Compound & Space group & Case & Functional & Remark & Result \\
\hline
Ag$_2$GeBr$_4$ & Fdd2, #43 & - & r²SCAN+rVV10 & - & Bader volume averaged over Ag sites 20.1 Å3; Bader volume averaged over Ge sites 17.6 Å3; Bader volume averaged over Br sites 32.4 Å3 \\
CaPdF$_4$(001) slab & I4/mcm, #140 & terminated by half a plane of Pd over 2 F, from the bulk band edges & r²SCAN & - & surface electron affinity (EA) 5.5 eV \\
C$_{12}$H$_{32}$Br$_2$CuO$_{10}$ & P$\bar{1}$, #2 & - & r²SCAN+rVV10 & - & energy above the convex hull 163 meV atom⁻¹; E$_{coh}$ per atom 4.06 eV per atom; calculated density 1.84 g cm⁻³ \\
perovskite YGaO3 & Pnma & holes & r²SCAN + SOC & - & maximum PF/τ at 300 K 18 ×10¹⁰ W/(m K² s); maximum PF/τ at 600 K 24 ×10¹⁰ W/(m K² s); maximum PF/τ at 900 K 25 ×10¹⁰ W/(m K² s) \\
FeAlTiO5 & Cmc21 & - & r²SCAN+U & - & K$_0$ 197 GPa \\
HfZrCN & P3m1, #156 & neutral $\mathrm{Vac_{C}}$ (site 2 of 3), calculated in a cell of 36 atoms & HSE03 & - & density of states within about 0.4 eV of the Fermi energy 0.221 states/eV per atom \\
α-BaB$_2$O$_4$ & - & - & r²SCAN & - & average net Bader charge per Ba atom 1.68 e; average net Bader charge per B atom 2.41 e; average net Bader charge per O atom -1.62 e \\
Ca$_2$CrTaO$_6$ & P2$_1$/c, #14 & 600 K & r²SCAN+U & - & lattice thermal conductivity κ$_L$ 3.6 W/m-K; lattice thermal conductivity without isotope scattering 3.6 W/m-K; κ$_{ph}$ with boundary scattering for 100 nm grains 2.9 W/m-K; lattice thermal diffusivity 1.1 mm²/s; constant-volume heat capacity 3.35 MJ/(m³ K); heat-capacity-weighted mean anharmonic linewidth relative to frequency (%) 3.8 \\
Cs$_2$ZnSn & Cmcm, #63 & - & r²SCAN & - & K$_0$ 12 GPa \\
In$_2$HfS$_3$ & P2$_1$/m, #11 & holes in the valence band & r²SCAN + SOC & The undoped crystal's own electrons and holes change the coefficient by 10 μV/K or more up to 10¹⁹ per cm³ at 300 K, up to 10²⁰ at 600 K and up to 10²⁰ at 900 K, and the second set's often at heavier doping and lower temperature too. Those values, of which some even have their sign reversed, hang on the gap, and on giving electrons and holes the same relaxation time. r2SCAN usually makes a gap too narrow. HSE06 gives these bands a gap of 0.11 eV & Seebeck coefficient S at T = 600 K and doping concentration 1e+18 cm⁻³ -20 μV/K; Seebeck coefficient S at T = 600 K and doping concentration 1e+19 cm⁻³ 3 μV/K; Seebeck coefficient S at T = 600 K and doping concentration 1e+20 cm⁻³ 106 μV/K; Seebeck coefficient S at T = 600 K and doping concentration 1e+21 cm⁻³ 24 μV/K \\
YRu2GeSi & I4mm & +3% biaxial strain in the (001) plane, other dimensions held & PET-OMat-S (machine-learned potential) & - & frequency of the lowest Γ-point optical mode (negative values denote imaginary frequencies) 105.5 cm^-1 \\
Ca$_3$UO$_6$ & R$\bar{3}$, #148 & electrons as charge carriers & HSE06 + SOC & The electrons are so heavy that they may hop rather than move in bands, which the calculation assumes & maximum PF/τ at 300 K 0.62 ×10¹⁰ W/(m K² s); maximum PF/τ at 600 K 0.34 ×10¹⁰ W/(m K² s); maximum PF/τ at 900 K 0.23 ×10¹⁰ W/(m K² s) \\